crystal, space group, theory, calculated VBM–CBM gap [eV]
Mg2Cd5S7, R3m, HSE06, 2.48
MgZnGe2O6, C2/c, GW (G0W0 from r2SCAN), 5.27
YbPo, Fm-3m, HSE06, 1.13
NaMoSiO5, C2/c, r2SCAN+U, 0.52